Simulation summary

| Formula | Symmetry | Theory | Remark | Result |
|---|---|---|---|---|
| Pb2ScNbO6 | Pmm2 | PBEsol | - | unit-cell volume (10 atoms) 136.6 Å³ |
| rhombohedral InY3N4 | R-3m, #166 | PBE | - | unit-cell volume (hexagonal axes, 24 atoms) 343.2 Å³; volume per atom 14.30 Å³ |
| Ru2Cu | I4/mmm | MACE-MPA-0 (machine-learned potential) | - | unit-cell volume 80.07 Å³; number of atoms in the cell 6; volume per atom 13.35 Å³ |
| orthorhombic CuFrS | Cmcm, #63 | rMS-RPBEl | - | unit-cell volume 456.2 Å³; number of atoms in the cell 12; volume per atom 38.01 Å³ |
| L21 AlCo2Mn | - | HSE12s | doubtful | unit-cell volume 227.9 Å³; number of formula units Z 4 |
| trigonal Ga2SeS | P-3m1, #164 | r2SCAN+D3(BJ) | - | unit-cell volume 183.8 Å³; number of formula units Z 2 |
| tetragonal Zr2MgSiSb2 | P-4m2, #115 | r2SCAN | - | unit-cell volume 133.1 Å³; number of formula units Z 1 |
| Cr6CoRu | Pm-3 | r2SCAN | - | unit-cell volume (8 atoms) 92.30 Å³ |
| orthorhombic V2Cl | C222, #21 | PET-MAD-S 1.6 (machine-learned potential) | - | unit-cell volume 89.71 Å³; number of atoms in the cell 6 |
| monoclinic Ba2GeF8 | C2/m, #12 | r2SCAN | - | unit-cell volume 335.7 Å³; number of formula units Z 2; volume per atom 15.26 Å³ |
| monoclinic ordered In0.5Al0.5Se | C2/c, #15 | SG4 | - | unit-cell volume 385.8 Å³; number of atoms in the cell 16 |
| rhombohedral HfZnO3 | R-3, #148 | PET-OMAD-S (machine-learned potential) | - | unit-cell volume (hexagonal axes, Z = 6) 341.4 Å³; volume per atom 11.38 Å³ |
| Rb2Se5 | C2/m | PET-OMat-S+D3(BJ) (machine-learned potential) | - | unit-cell volume (Z = 2) 418.0 Å³ |
| CsRbCdZnF6 | F-43m | PET-MAD-S 1.6 (machine-learned potential) | - | unit-cell volume 633.8 Å³; number of atoms in the cell 40 |
| Hf3ZnAl2 | P4/mmm | r2SCAN+rVV10+SOC | - | unit-cell volume (6 atoms) 108.5 Å³; volume per atom 18.08 Å³ |
| tetragonal Au8Ta | I4/mmm, #139 | EAM (force field) | doubtful: it relaxed to a cell whose proportions differ from the given one's by over 8% | unit-cell volume (Z = 2) 315.9 Å³ |
| monoclinic WZr2Te6 | C2/m, #12 | rev-vdW-DF2 | - | unit-cell volume 502.1 Å³; number of formula units Z 2 |
| cubic ZnN | F-43m, #216 | SCAN | - | unit-cell volume 92.64 Å³; number of atoms in the cell 8 |
| rhombohedral perovskite AlLaO3 | - | HSE06 | - | unit-cell volume (hexagonal axes, 30 atoms) 324.4 Å³; volume per atom 10.81 Å³ |
| orthorhombic CoGdH3 | Cmcm, #63 | r2SCAN | - | unit-cell volume 193.0 Å³; number of formula units Z 4 |
| cubic Al4FeHgS8 | F-43m, #216 | PBEsol | - | unit-cell volume 1032 Å³; number of formula units Z 4 |
| monoclinic Rb4H2O2BrCl | Pm, #6 | SevenNet-0 (machine-learned potential) | - | unit-cell volume (10 atoms) 267.6 Å³ |
| orthorhombic GaNiK2F7 | Imma, #74 | PBE+U | - | unit-cell volume 644.2 Å³; number of formula units Z 4 |
| Sr2Sc2O2S3 | C2/m | MACE-MPA-0+D3(BJ) (machine-learned potential) | - | unit-cell volume (18 atoms) 342.6 Å³; volume per atom 19.03 Å³ |